DFT results

Within r²SCAN+rVV10, SnO(001) deposited on MnS(100) is found to have a work of separation of 0.629 J/m², a shortest distance across of 3.08 Å and an interface dipole of -0.596 eV.
Heusler LuCu₂In was studied in r2SCAN, where its wavelength (dip in reflectance) equals 450 nm and its reflectance (dip in reflectance) equals 40 %.
Within r²SCAN+rVV10 shifted to the HSE06 gap, monoclinic NaOsH₂Cl₈ (C2/m, No. 12) is found to have a refractive index at 589 nm (along c) of 2.12, a refractive index at 589 nm (along b) of 2.25 and a refractive index at 589 nm (perpendicular to the bc plane) of 2.41.
Within r2SCAN, MnAl3Ge (Pmm2) is found to have a formation energy of -0.07 eV per atom.
orthorhombic BaSrCuO₃ (Pmmm, No. 47) (superlattice with 1/1 periodicity) was studied in PBEsol (remark: doubtful), where its largest spin moment on one atom equals 0.105 μB.
A (101̄1) slab of rhombohedral NiCu₃ (R3̄m, No. 166) (outermost layer Cu, subsurface Ni) was studied in r2SCAN, where its work function equals 4.62 eV.
K3AgNi2F9 (C2/m) was studied in HSE06, where its calculated least direct gap equals 2.02 eV.
Within r2SCAN, monoclinic Ca₆AsP₂N (P2₁/c, No. 14) is found to have an electron density of states mass of 0.43 m_e, an effective density of conduction states at 300 K of 7.1e+18 per cm³, a distance to the next conduction band of 0.00 eV, a hole mass of 2.7 m_e, a hole density of states mass of 3.7 m_e and an effective density of valence states at 300 K of 1.8e+20 per cm³.